DFT results

r2SCAN meta-GGA run on CaCu5-type Co5Th finished: intensity reflection coefficient at 450 nm = 60 %, intensity reflection coefficient at 550 nm = 65 %, intensity reflection coefficient at 633 nm = 62 %, intensity reflection coefficient at 650 nm = 62 %
r2SCAN meta-GGA run on LaAu2GaAl [P4/nmm] finished: intensity reflection coefficient at 450 nm = 49 %, intensity reflection coefficient at 550 nm = 53 %, intensity reflection coefficient at 633 nm = 52 %, intensity reflection coefficient at 650 nm = 52 %
r2SCAN meta-GGA run on CaMg2Rh2 [P4/mbm] finished: intensity reflection coefficient at 450 nm = 50 %, intensity reflection coefficient at 550 nm = 51 %, intensity reflection coefficient at 633 nm = 56 %, intensity reflection coefficient at 650 nm = 57 %
r2SCAN meta-GGA run on ReHoB4 [Pbam, No. 55] finished: intensity reflection coefficient at 450 nm = 42 %, intensity reflection coefficient at 550 nm = 44 %, intensity reflection coefficient at 633 nm = 44 %, intensity reflection coefficient at 650 nm = 45 %
r2SCAN meta-GGA run on Au4Ag3Ca2 [Fmmm, No. 69] finished: intensity reflection coefficient at 450 nm = 52 %, intensity reflection coefficient at 550 nm = 68 %, intensity reflection coefficient at 633 nm = 71 %, intensity reflection coefficient at 650 nm = 72 %
r2SCAN+rVV10 run on La3AsTe2 [Immm, No. 71] finished: intensity reflection coefficient at 450 nm = 25 %, intensity reflection coefficient at 550 nm = 22 %, intensity reflection coefficient at 633 nm = 16 %, intensity reflection coefficient at 650 nm = 15 %
r2SCAN meta-GGA run on Zn3PdNi2 [P4/mmm, No. 123] finished: intensity reflection coefficient at 450 nm = 45 %, intensity reflection coefficient at 550 nm = 55 %, intensity reflection coefficient at 633 nm = 61 %, intensity reflection coefficient at 650 nm = 62 %
r2SCAN+rVV10 run on CaRhB [P4/nmm] finished: intensity reflection coefficient at 450 nm = 28 %, intensity reflection coefficient at 550 nm = 48 %, intensity reflection coefficient at 633 nm = 53 %, intensity reflection coefficient at 650 nm = 53 %
r2SCAN meta-GGA run on TiNi5Zn2 [I4/mmm] finished: intensity reflection coefficient at 450 nm = 63 %, intensity reflection coefficient at 550 nm = 63 %, intensity reflection coefficient at 633 nm = 66 %, intensity reflection coefficient at 650 nm = 66 %
r2SCAN meta-GGA run on Sn2CuNiY [I-4m2, No. 119] finished: intensity reflection coefficient at 450 nm = 46 %, intensity reflection coefficient at 550 nm = 46 %, intensity reflection coefficient at 633 nm = 43 %, intensity reflection coefficient at 650 nm = 44 %
r2SCAN meta-GGA run on cubic Laves phase Al2Yb finished: intensity reflection coefficient at 450 nm = 63 %, intensity reflection coefficient at 550 nm = 55 %, intensity reflection coefficient at 633 nm = 55 %, intensity reflection coefficient at 650 nm = 55 %
r2SCAN meta-GGA run on β-PaH3 finished: intensity reflection coefficient at 450 nm = 26 %, intensity reflection coefficient at 550 nm = 31 %, intensity reflection coefficient at 633 nm = 34 %, intensity reflection coefficient at 650 nm = 35 %
r2SCAN meta-GGA run on TaAuS2 [P-6m2, No. 187] finished: intensity reflection coefficient at 450 nm = 26 %, intensity reflection coefficient at 550 nm = 42 %, intensity reflection coefficient at 633 nm = 44 %, intensity reflection coefficient at 650 nm = 44 %
r2SCAN meta-GGA run on SrLaCuSi3 [Fmmm] finished: intensity reflection coefficient at 450 nm = 41 %, intensity reflection coefficient at 550 nm = 44 %, intensity reflection coefficient at 633 nm = 43 %, intensity reflection coefficient at 650 nm = 43 %
r2SCAN meta-GGA run on Rh5Zr4Mg [P4/mmm, No. 123] finished: intensity reflection coefficient at 450 nm = 38 %, intensity reflection coefficient at 550 nm = 41 %, intensity reflection coefficient at 633 nm = 50 %, intensity reflection coefficient at 650 nm = 52 %
r2SCAN meta-GGA run on Pd5BaSb2 [Immm, No. 71] finished: intensity reflection coefficient at 450 nm = 45 %, intensity reflection coefficient at 550 nm = 48 %, intensity reflection coefficient at 633 nm = 51 %, intensity reflection coefficient at 650 nm = 51 %
r2SCAN meta-GGA run on Sr4AgZn [P4/mmm] finished: intensity reflection coefficient at 450 nm = 41 %, intensity reflection coefficient at 550 nm = 69 %, intensity reflection coefficient at 633 nm = 71 %, intensity reflection coefficient at 650 nm = 70 %
r2SCAN meta-GGA run on Au2In3Al [P-4m2] finished: intensity reflection coefficient at 450 nm = 75 %, intensity reflection coefficient at 550 nm = 61 %, intensity reflection coefficient at 633 nm = 48 %, intensity reflection coefficient at 650 nm = 47 %
r2SCAN meta-GGA run on Zr4SiN2 [Cmcm, No. 63] finished: intensity reflection coefficient at 450 nm = 43 %, intensity reflection coefficient at 550 nm = 51 %, intensity reflection coefficient at 633 nm = 54 %, intensity reflection coefficient at 650 nm = 54 %
r2SCAN+rVV10 run on BaRhBiAs [P4/nmm] finished: intensity reflection coefficient at 450 nm = 39 %, intensity reflection coefficient at 550 nm = 43 %, intensity reflection coefficient at 633 nm = 55 %, intensity reflection coefficient at 650 nm = 56 %
r2SCAN meta-GGA run on GaZr5 [P-62m, No. 189] finished: intensity reflection coefficient at 450 nm = 56 %, intensity reflection coefficient at 550 nm = 60 %, intensity reflection coefficient at 633 nm = 64 %, intensity reflection coefficient at 650 nm = 64 %
r2SCAN meta-GGA run on ZnPt2Y [Pnma, No. 62] finished: intensity reflection coefficient at 450 nm = 55 %, intensity reflection coefficient at 550 nm = 54 %, intensity reflection coefficient at 633 nm = 51 %, intensity reflection coefficient at 650 nm = 51 %
r2SCAN+rVV10 run on AuLa6S5 [C2/m, No. 12] finished: intensity reflection coefficient at 450 nm = 15 %, intensity reflection coefficient at 550 nm = 35 %, intensity reflection coefficient at 633 nm = 57 %, intensity reflection coefficient at 650 nm = 60 %
r2SCAN meta-GGA run on Sn2Pt5Rh [Pbam, No. 55] finished: intensity reflection coefficient at 450 nm = 60 %, intensity reflection coefficient at 550 nm = 64 %, intensity reflection coefficient at 633 nm = 64 %, intensity reflection coefficient at 650 nm = 64 %